DFT results

LaTi(PO4)2 (No. 5) | r2SCAN+U | vibrational entropy (50 K) 14 J/(mol K) | vibrational entropy (100 K) 53 J/(mol K) | vibrational entropy (200 K) 134 J/(mol K) | vibrational entropy (298 K) 205 J/(mol K) | vibrational entropy (600 K) 366 J/(mol K) | vibrational entropy (1000 K) 506 J/(mol K)
Ti3Pd4 (R-3) | r2SCAN meta-GGA | energy above hull 42 meV/atom | cohesive energy 4.91 eV/atom | states at Fermi level 0.80 per eV per atom | unenhanced Sommerfeld coefficient 13.16 mJ/(mol K²) | density 8.69 g/cm³
HfV4CN4 (R3m) | PBEsol+DMFT | electronic heat capacity coefficient γ 24.64 mJ/(mol K²)
ZrCr2 (No. 63) | r2SCAN meta-GGA | isochoric heat capacity (50 K) 17.1 J/(mol K) | isochoric heat capacity (100 K) 45.9 J/(mol K) | isochoric heat capacity (200 K) 65.4 J/(mol K) | isochoric heat capacity (298 K) 70.2 J/(mol K) | isochoric heat capacity (600 K) 73.8 J/(mol K) | isochoric heat capacity (1000 K) 74.4 J/(mol K)
La12Co5Sb (No. 71) | r2SCAN meta-GGA | energy above hull 59 meV/atom | cohesive energy 4.24 eV/atom | states at Fermi level 0.80 per eV per atom | unenhanced Sommerfeld coefficient 33.8 mJ/(mol K²) | density 6.82 g/cm³ | formation energy with spin-orbit coupling -0.165 eV/atom
ScNiAuIn (No. 216) | r2SCAN meta-GGA | energy above hull 101 meV/atom | cohesive energy 4.13 eV/atom | states at Fermi level 0.55 per eV per atom | unenhanced Sommerfeld coefficient 5.20 mJ/(mol K²) | density 10.03 g/cm³ | formation energy with spin-orbit coupling -0.524 eV/atom
La2RhIn (Cmcm) | r2SCAN meta-GGA | energy above hull 31 meV/atom | cohesive energy 4.64 eV/atom | states at Fermi level 0.70 per eV per atom | unenhanced Sommerfeld coefficient 6.56 mJ/(mol K²) | density 7.12 g/cm³
A15 Ti3Au | PBEsol+DMFT | electronic heat capacity coefficient γ 10.656 mJ/(mol K²)
Ni3PdSi4 (No. 11) | r2SCAN meta-GGA | isochoric heat capacity (50 K) 26.4 J/(mol K) | isochoric heat capacity (100 K) 85.6 J/(mol K) | isochoric heat capacity (200 K) 152.0 J/(mol K) | isochoric heat capacity (298 K) 175.2 J/(mol K) | isochoric heat capacity (600 K) 192.8 J/(mol K) | isochoric heat capacity (1000 K) 196.8 J/(mol K)
VFeRuIr (No. 47) | r2SCAN meta-GGA | energy above hull 67 meV/atom | cohesive energy 5.95 eV/atom | states at Fermi level 0.65 per eV per atom | unenhanced Sommerfeld coefficient 6.16 mJ/(mol K²) | density 12.59 g/cm³ | formation energy with spin-orbit coupling -0.264 eV/atom
amorphous Si-Y-O-N (cation ratio Si:Y = 70:30, N/(N+O) = 0.31) | r2SCAN+rVV10 (remark: a learned potential made the glass) | vibrational entropy at 300 K 1.79 k_B per atom | zero-point energy 94.3 meV/atom
Na2PdPb (C2/m) | r2SCAN meta-GGA | energy above hull 22 meV/atom | cohesive energy 2.53 eV/atom | states at Fermi level 0.42 per eV per atom | unenhanced Sommerfeld coefficient 4.00 mJ/(mol K²) | density 5.85 g/cm³ | formation energy with spin-orbit coupling -0.273 eV/atom
L21 ZrPd2In | PBEsol+DMFT | electronic heat capacity coefficient γ 6.520 mJ/(mol K²)
PuRuGaH2 (No. 63) | r2SCAN meta-GGA | energy above hull 0.0 meV/atom | cohesive energy 3.93 eV/atom | states at Fermi level 0.51 per eV per atom | unenhanced Sommerfeld coefficient 6.00 mJ/(mol K²) | density 11.11 g/cm³ | formation energy with spin-orbit coupling -0.519 eV/atom
In2AlP3 (No. 119) | r2SCAN meta-GGA | isochoric heat capacity (50 K) 34.2 J/(mol K) | isochoric heat capacity (100 K) 69.6 J/(mol K) | isochoric heat capacity (200 K) 114.0 J/(mol K) | isochoric heat capacity (298 K) 131.4 J/(mol K) | isochoric heat capacity (600 K) 144.6 J/(mol K) | isochoric heat capacity (1000 K) 147.6 J/(mol K)
Mo2CoNi (No. 47) | r2SCAN meta-GGA | energy above hull 99 meV/atom | cohesive energy 5.08 eV/atom | states at Fermi level 0.71 per eV per atom | unenhanced Sommerfeld coefficient 6.64 mJ/(mol K²) | density 9.90 g/cm³
Ti2PtGa3 (No. 194) | r2SCAN meta-GGA | energy above hull 67 meV/atom | cohesive energy 4.56 eV/atom | states at Fermi level 0.35 per eV per atom | unenhanced Sommerfeld coefficient 4.98 mJ/(mol K²) | density 8.94 g/cm³ | formation energy with spin-orbit coupling -0.624 eV/atom
W3MoTe2Se6 (P-6m2) | r2SCAN+rVV10 | vibrational entropy (50 K) 36 J/(mol K) | vibrational entropy (100 K) 121 J/(mol K) | vibrational entropy (200 K) 274 J/(mol K) | vibrational entropy (298 K) 382 J/(mol K) | vibrational entropy (600 K) 583 J/(mol K) | vibrational entropy (1000 K) 734 J/(mol K)
Cr2GeVTe6 (No. 146) | r2SCAN+rVV10 | energy above hull 109 meV/atom | cohesive energy 3.46 eV/atom | states at Fermi level 0.37 per eV per atom | unenhanced Sommerfeld coefficient 8.6 mJ/(mol K²) | density 6.35 g/cm³ | formation energy with spin-orbit coupling -0.306 eV/atom
CaAl2O(BO3)2 (No. 167) | r2SCAN meta-GGA | isochoric heat capacity (50 K) 24 J/(mol K) | isochoric heat capacity (100 K) 71 J/(mol K) | isochoric heat capacity (200 K) 138 J/(mol K) | isochoric heat capacity (298 K) 182 J/(mol K) | isochoric heat capacity (600 K) 250 J/(mol K) | isochoric heat capacity (1000 K) 278 J/(mol K)
La2InBi4 (P-4m2) | r2SCAN+rVV10 | energy above hull 14 meV/atom | cohesive energy 3.79 eV/atom | states at Fermi level 0.26 per eV per atom | unenhanced Sommerfeld coefficient 4.27 mJ/(mol K²) | density 8.91 g/cm³ | formation energy with spin-orbit coupling -0.736 eV/atom
Ti3VC2P2 (No. 164), +2.4% [0001] uniaxial strain | PBEsol+DMFT | electronic heat capacity coefficient γ 11.856 mJ/(mol K²)
Hf4NiSi (P4/mcc) | r2SCAN+DMFT at 600 K with a fixed double counting | magnetic ions' share of the states at the poorer edge of the gap by DMFT, taken as 0 if there is no gap or a wide band sets it 0.00 % | electronic heat capacity coefficient by DMFT 12.12 mJ/(mol K²)
Mg2ZnTe3 (No. 9) | r2SCAN, quasi-harmonic to first order, at constant pressure, with the electrons' part, if any | heat capacity at constant pressure at 300 K by r2SCAN 142.8 J/(mol K)